Computed values

| Compound | Symmetry | Case | Method | Remark | Result |
|---|---|---|---|---|---|
| tetragonal SnCu2Th2 | P4/mbm | - | r2SCAN+rVV10 | - | shear modulus 32 GPa; Young's modulus 86 GPa |
| monoclinic C7H5NO3S | P21/c | - | r2SCAN+rVV10 | - | electron mass (along a) 5.4 m_e; electron mass (along b) 26 m_e |
| triclinic C12H15N3O | P-1 | - | r2SCAN+rVV10 | - | electron density of states mass 6.3 m_e; effective density of conduction states at 300 K 4e+20 per cm³; distance to the next conduction band 0.15 eV; hole mass 4.5 m_e; hole density of states mass 3.8 m_e; effective density of valence states at 300 K 1.9e+20 per cm³ |
| monoclinic Co2Ge3O8 | C2/m | (110) face, thickness t = 14.7 Å | r²SCAN | - | net magnetic moment 0.46 μB per atom |
| tetragonal Ga2SbP | P-4m2 | - | r2SCAN with spin–orbit coupling | The undoped crystal's own electrons and holes change the coefficient by 10 μV/K or more up to 10¹⁸ per cm³ at 600 K and up to 10¹⁹ at 900 K, and the second set's often at heavier doping and lower temperature too. Those values, of which some even have their sign reversed, hang on the gap, and on giving electrons and holes the same relaxation time. r2SCAN usually makes a gap too narrow. HSE06 gives these bands a gap of 0.68 eV | undoped Seebeck coefficient with scattering by density of states (300 K) -397 μV/K; undoped Seebeck coefficient with scattering by density of states (600 K) -193 μV/K; undoped Seebeck coefficient with scattering by density of states (900 K) -136 μV/K |
| orthorhombic Cu5Rh5La2 | Pmmm | - | r²SCAN | - | resistivity times mean free path along worst axis 34.9 ×10⁻¹⁶ Ω m² |
| Ba2NiSn3 | Fmmm | - | r²SCAN | - | states at Fermi level with spin-orbit coupling 0.64 per eV per atom |
| monoclinic MnLi2F5 | C2/c | - | r2SCAN with spin–orbit coupling | - | orbital moments (spins along [−0.04 0.01 1], Mn) -0.022 μB |
| orthorhombic SnLa2P | Cmcm | - | r2SCAN+rVV10 | - | mean Bader basin volume (La) 24.7 Å³; mean Bader basin volume (Sn) 35.1 Å³; mean Bader basin volume (P) 35.1 Å³ |
| rhombohedral Bi2PtPd2 | R-3m | - | r²SCAN | - | field gradient Vzz (Pd) -5.26 ×10²¹ V/m²; field gradient's asymmetry (Pd) 0.00; quadrupole coupling size (Pd) 83.9 MHz; highest NQR line (Pd) 25.2 MHz; field gradient Vzz (Bi) 5.06 ×10²¹ V/m²; field gradient's asymmetry (Bi) 0.00 |
| trigonal CuLuSeS | P3m1 | - | r²SCAN | - | volume 21.0 Å³ per atom |
| triclinic CuLi3B3O7 | P-1 | - | r²SCAN | - | energy above hull 30 meV/atom; cohesive energy 5.64 eV/atom; density 2.81 g/cm³ |
| Sr2PdAg | P4/mmm | (110) surface, 7.9 Å film | GGA-PBEsol | - | calculated band gap 0.00 eV |
| cubic CdK6F8 | Fm-3m | - | r²SCAN | - | vibrational free energy (50 K) 33 meV/atom; vibrational free energy (100 K) 29 meV/atom; vibrational free energy (200 K) 11 meV/atom; vibrational free energy (298 K) -17 meV/atom; vibrational free energy (600 K) -147 meV/atom; vibrational free energy (1000 K) -379 meV/atom |
| monoclinic Zn2Cu4Ca3 | C2/m | - | r²SCAN | - | resistivity times mean free path along worst axis 27.1 ×10⁻¹⁶ Ω m² |
| orthorhombic Rh6TiMg5 | Cmmm | - | r²SCAN | - | field gradient Vzz (Ti) 0.33 ×10²¹ V/m²; field gradient's asymmetry (Ti) 0.32; quadrupole coupling size (Ti) 1.98 MHz; highest NQR line (Ti) 0.420 MHz |
| Cs2MoI5Br | I4mm | - | r2SCAN+U+rVV10 | - | electrons per atom (filled shells, Br 4p) 5.5; band centre from the Fermi level (filled shells, Br 4p) -1.78 eV |
| hexagonal PdSr2Si3 | P6/mmm | - | r²SCAN | - | plasma frequency 2.95 eV; rms Fermi velocity 4.79 ×10⁵ m/s; resistivity times mean free path 29.8 ×10⁻¹⁶ Ω m²; lowest plasma frequency 2.91 eV; highest plasma frequency 3.03 eV; resistivity times mean free path along best axis 22.7 ×10⁻¹⁶ Ω m² |
| Er5Ga3 | P63/mcm | - | r²SCAN | - | electrons per atom (filled shells, Er 5d) 1.9; band centre from the Fermi level (filled shells, Er 5d) -1.45 eV; electrons per atom (filled shells, Ga 4s) 1.2; band centre from the Fermi level (filled shells, Ga 4s) -5.96 eV; electrons per atom (filled shells, Ga 4p) 2.6; band centre from the Fermi level (filled shells, Ga 4p) -1.32 eV |
| monoclinic HfO2 | - | defect pair of Hf-site Y and Hf-site Ca | HSE | the host may rearrange around Ca_Hf–Y_Hf(0); the host may rearrange around Ca_Hf–Y_Hf(-1) | transition level above valence band (0/-1) 0.78 eV; transition level below conduction band (0/-1) 4.90 eV |
| rhombohedral Zn2HgMg2Te5 | R3m | [0001]–[11-20] shear strain: +2.25% | HSE | - | lowest optical phonon at the zone centre (negative if imaginary) 19.02 cm⁻¹ |
| monoclinic PuTl2GeTe4 | P2/m | - | r2SCAN+rVV10 | - | mean Bader basin volume (Tl) 31.5 Å³; mean Bader basin volume (Pu) 22.4 Å³; mean Bader basin volume (Ge) 20.7 Å³; mean Bader basin volume (Te) 39.4 Å³ |
| TaPt3 | P21/m | - | r²SCAN | - | formation energy -0.77 eV per atom |
| rhombohedral Li2NaAsBr6 | R-3 | - | GAM | - | mean electronic relative permittivity 4.009; long-wavelength refractive index (mean over directions) 2.002; birefringence (extraordinary less ordinary index) -0.207 |
| hexagonal CuHgCa2P2 | P-6m2 | - | PET-MAD-S 1.6 (machine-learned potential) | - | elastic constant C44 29.90 GPa; Poisson's ratio (Hill average) 0.324; longitudinal speed of sound in a polycrystal 4.199 km/s; transverse speed of sound in a polycrystal 2.142 km/s; elastic Debye temperature 260.2 K |
| cubic Ag3Sc | Pm-3n | - | r²SCAN | - | nearest neighbours (Ag–Ag) 2.63 Å; nearest neighbours (Sc–Ag) 2.94 Å |
| monoclinic MoSnO2 | P2/c | - | r2SCAN+U+rVV10 | - | field gradient Vzz (O) 1.36 ×10²¹ V/m²; field gradient's asymmetry (O) 0.35; quadrupole coupling size (O) 0.842 MHz; highest NQR line (O) 0.247 MHz |
| monoclinic C6H5O3N | P21/m | - | r2SCAN+rVV10 shifted to the HSE06 gap | - | onset of direct absorption at 1 per μm 3.87 eV; calculated onset above band gap 0.21 eV; onset of direct absorption at 10 per μm 4.16 eV; direct absorption at 589 nm 0.00 per μm; efficiency of an ideal solar cell 0.5 μm thick by direct absorption 0.1 % |
| triclinic GdRbCl4 | P-1 | - | r2SCAN+rVV10 | - | electron density of states mass 43 m_e; effective density of conduction states at 300 K 7e+21 per cm³; distance to the next conduction band of its spin 0.01 eV; hole mass 4.0 m_e; hole density of states mass 5.5 m_e; effective density of valence states at 300 K 3.2e+20 per cm³ |
| trigonal YLa2P3 | P-3m1 | - | r2SCAN+rVV10 | - | reflectance (450 nm) 32 %; reflectance (550 nm) 32 %; reflectance (633 nm) 35 %; reflectance (650 nm) 35 % |
| monoclinic Ga3TlNa2I6 | C2/m | - | r2SCAN+rVV10 | - | mean Bader charge (Na) 0.87 e; mean Bader charge (Tl) 0.56 e; mean Bader charge (Ga) 0.57 e; mean Bader charge (I) -0.67 e |
| orthorhombic MnBaGeS4 | Fdd2 | - | r2SCAN+rVV10 | - | largest spin moment within a sphere 4.17 μB; mean spin splitting in the top 1 eV of filled states 0.004 eV; mean spin splitting in the bottom 1 eV of empty states 0.009 eV; best other order less best altermagnet 1.2 meV per magnetic atom |